Calculated properties

Hg2AlGa3Se4Te4 in C2 / hybrid DFT (HSE06) / heat of formation -0.54 eV per atom
CsEuInTe3 in Cmcm / r2SCAN+rVV10 / net magnetization 0.00 μB per atom
Ca3AsBr3 in Pm-3m / r2SCAN+rVV10 and r2SCAN / conduction-band Fröhlich electron–phonon coupling constant 1.80 / polaronic binding energy of a conduction electron 52 meV / electron polaron effective mass 0.70 m0 / Fröhlich electron-phonon coupling parameter for holes 1.78 / E_b (hole polaron) 51 meV / polaron effective mass m_p* (holes) 0.73 m0
BiCuMgS3 in P21/m / r2SCAN shifted to the HSE06 gap / calculated excess of the optical onset over the energy gap 0.15 eV / energy at which direct absorption first reaches 10 per micrometre 2.36 eV / absorption coefficient at 589 nm from direct transitions 6.3 per μm / photovoltaic efficiency limit of a 0.5 μm film from direct optical transitions 28.8 %
R-3m YOF(0001)/Fddd Ag2SO4(001) junction / r2SCAN+rVV10 / work of separation per unit area 0.57 J m⁻² / minimum interfacial distance 2.25 Å / interface dipole (ID) -0.18 eV
CsK2TaPo4 in I-42m / r2SCAN+rVV10 / V_zz(Po) 9.20 ×10²¹ V/m² / η_Q(Po) 0.06
ZrRhIrPt in Pmmm / DFT (r2SCAN) / interband part of Im ε(ω) at a photon energy of 3 eV 27 / interband part of Im ε(ω) at a photon energy of 5 eV 11
Mg3PdZn in C2/m / DFT (r2SCAN) / mean atomic volume 17.5 Å3/atom
InAl3As2Sb2 in R3m / DFT (LDA) / average electron effective mass 0.08 m0
Y2InPb3 in Cmmm / DFT (r2SCAN) / density of states at the Fermi energy including spin-orbit interaction 0.41 per eV per atom
CeEu4S5 in I4/mmm / DFT (r2SCAN) / net magnetization 0.12 μB per atom
L12 Fe3Ga / DFT (r2SCAN) / μ_0M 1.75 T / spin polarization at the Fermi level -48 %
Hg5TeSe4 in P3m1 / r2SCAN+rVV10 / bulk modulus K 50 GPa
LiTlS in P3m1, +3.38% shear strain between [0001] and [1-100] / r2SCAN+D4 / min. optical phonon freq. at Γ (imag. as negative) 101.2 cm-1 / mean clamped-ion dielectric constant 6.225 / zero-frequency electronic refractive index (directional average) 2.495
ScNiGa4 in Cmcm / DFT (r2SCAN) / density of states at the Fermi level 0.29 per eV per atom
CuMoO4(100) in Cmcm, 8.4 Å film / r2SCAN+rVV10 / surface energy 1.79 J m⁻²